Calculated properties

r2SCAN predicts that SrAlF5 in #19 has a mean electron effective mass of 0.52 electron masses. r2SCAN+rVV10 predicts that RbSbSiS4 in #11 has a mean electron effective mass of 0.61 electron masses. HSE06 predicts that SbAlTe3 in P-1 (remark: doubtful: the gap is so narrow that the bands may be inverted) has a mean electron effective mass of 0.21 electron masses. HSE06 predicts that SrO2 in #15 (remark: doubtful: the differences between the cells may be largely numerical noise or rounding) has a mean electron effective mass of 0.91 electron masses.